First-principles data

Formula	Symmetry	Theory	Result
cubic spinel magnesium manganite	Fd-3m	PBEsol	unit cell volume 598.6 Å³; number of atoms in the cell 56
GeSi7C8	R3m	r2SCAN	unit cell volume (hexagonal axes, 48 atoms) 511.7 Å³; volume per atom 10.66 Å³
K2Ca2AsP	P4mm	PBEsol	unit cell volume (6 atoms) 188.0 Å³
Be<sub>2</sub>S<sub>4</sub>Si	P2<sub>1</sub>	r2SCAN+rVV10	volume of the conventional unit cell (Z = 6) 718.2 Å³
Cu<sub>2</sub>FO<sub>2</sub>Rh	P-1	r2SCAN	cell volume 570.2 Å³; number of atoms in the cell 48
cubic dicalcium silicide	-	PBE	unit cell volume 367.7 Å³; number of atoms in the cell 12
AuMgZr	P-62m	SevenNet-l3i5 (machine-learned potential)	unit cell volume 183.1 Å³; number of formula units Z 3; volume per atom 20.34 Å³
FeNbPdPt	I-4m2	PBEsol	volume of the unit cell (Z = 2) 115.0 Å³; volume per atom 14.38 Å³
CrLi<sub>2</sub>S<sub>4</sub>V	C2/m	r2SCAN	unit cell volume 252.5 Å³; number of formula units Z 2
C15 Al<sub>2</sub>Sc	Fd-3m	PBE	volume of the conventional unit cell 436.9 Å³; number of atoms in the cell 24; volume per atom 18.20 Å³
Pt<sub>2</sub>SSe	P-4m2	r2SCAN	unit cell volume 80.44 Å³; number of atoms in the cell 4
GaMgPd<sub>2</sub>Sr	I-4m2	vdW-DF3-opt2	volume of the unit cell 207.4 Å³; number of atoms in the cell 10; volume per atom 20.74 Å³